Calculated properties

DFT (PBEsol) run on Zr2InB2 [Cmmm] finished: cell volume (Z = 2) = 147.6 Å³
PET-OMat-S (machine-learned potential) run on vacancy-ordered double perovskite Rb2SnBr6 finished: conventional cell volume (Z = 4) = 1342 Å³
r2SCAN+U run on PbTi2O6 [C2/m] finished: conventional cell volume (Z = 2) = 217.8 Å³
DFT (PBEsol) run on Ba3GeS5 [P-43m] finished: volume of the conventional unit cell (9 atoms) = 279.7 Å³
r2SCAN meta-GGA run on Mg3Rh4Sn [R-3m] finished: cell volume V (hexagonal axes) = 363.4 Å³, number of formula units Z = 3
DFT (PBEsol) run on ordered W0.5Mo0.5O3 [P4cc] finished: unit-cell volume = 215.6 Å³, number of atoms in the cell = 16
DFT (PBEsol) run on Cs2AgI7 [I4/mmm] finished: cell volume V = 882.4 Å³, number of atoms in the cell = 20
optPBE-vdW run on pyrite-type CoPS finished: unit cell volume = 162.7 Å³, number of formula units Z = 4
r2SCAN+U run on NiMo2O6 [Pbcn] finished: volume of the conventional unit cell (Z = 4) = 392.8 Å³
N12 run on BeO2 [Pa-3] finished: unit cell volume (Z = 4) = 76.47 Å³, volume per atom = 6.373 Å³
DFT (PBEsol) run on CuAlSSe [I2_12_12_1] finished: unit-cell volume (Z = 4) = 313.4 Å³
r2SCAN meta-GGA run on NiAu7In [P312] finished: unit cell volume = 153.9 Å³, number of formula units Z = 1
r2SCAN meta-GGA run on NiCr2S4 [C2/m] finished: volume of the conventional unit cell = 226.0 Å³, number of formula units Z = 2, volume per atom = 16.14 Å³
r2SCAN meta-GGA run on NiPt3 [R-3m] finished: cell volume V (hexagonal axes, 12 atoms) = 173.0 Å³
DFT (PBEsol) run on Y2MgSn [Fm-3m] finished: unit cell volume = 403.7 Å³, number of atoms in the cell = 16
r2SCANh run on Na2TiTeO6 [R3] finished: volume of the conventional unit cell (hexagonal axes) = 367.5 Å³, number of formula units Z = 3